* La2CuZn16 (R3m): DFT (r2SCAN) La 5d orbital occupancy per atom 3.3, La 5d-band center vs. E_F (occupied states) -2.01 eV, La 4f orbital occupancy per atom 0.2, La 4f-band center vs. E_F (occupied states) -1.57 eV, Cu 3d orbital occupancy per atom 9.8, Cu 3d-band center vs. E_F (occupied states) -3.01 eV
* yttrium monoaluminate (Imma, No. 74): DFT (r2SCAN) Y 4d orbital occupancy per atom 1.2, occupied Y 4d band centre relative to the VBM -2.62 eV, Al 3p orbital occupancy per atom 0.7, occupied Al 3p band centre relative to the VBM -3.86 eV, O 2p orbital occupancy per atom 5.1, occupied O 2p band centre relative to the VBM -2.19 eV
* C8H4N16O2 (P21/c, No. 14): r2SCAN+rVV10 N 2p orbital occupancy per atom 3.2, occupied N 2p band centre relative to the VBM -4.81 eV
* NaCeTe2 (R-3m, No. 166): r2SCAN+rVV10 Ce 5d orbital occupancy per atom 1.8, Ce 4f orbital occupancy per atom 1.2, occupied Ce 4f band centre relative to the VBM -0.17 eV, Te 5s orbital occupancy per atom 1.7, occupied Te 5s band centre relative to the VBM -10.55 eV, Te 5p orbital occupancy per atom 4.7
* CaAg6Ga4 (P-6m2, No. 187): DFT (r2SCAN) Ag 4d orbital occupancy per atom 9.8, Ag 4d-band center vs. E_F (occupied states) -5.35 eV, Ga 4s orbital occupancy per atom 1.4, Ga 4s-band center vs. E_F (occupied states) -6.52 eV, Ga 4p orbital occupancy per atom 2.6, Ga 4p-band center vs. E_F (occupied states) -3.13 eV
* dysprosium gallium garnet (DGG): DFT (r2SCAN) O 2p orbital occupancy per atom 4.9, occupied O 2p band centre relative to the VBM -1.77 eV
* Hf4CuGe (I422, No. 97): DFT (r2SCAN) Hf 5d orbital occupancy per atom 3.1, Hf 5d-band center vs. E_F (occupied states) -1.55 eV, Cu 3d orbital occupancy per atom 9.6, Cu 3d-band center vs. E_F (occupied states) -3.62 eV, Ge 4s orbital occupancy per atom 1.3, Ge 4s-band center vs. E_F (occupied states) -9.18 eV
* Li3CeY2Te6 (C2/m, No. 12): r2SCAN+rVV10 Te 5p orbital occupancy per atom 4.8, occupied Te 5p band centre relative to the VBM -2.44 eV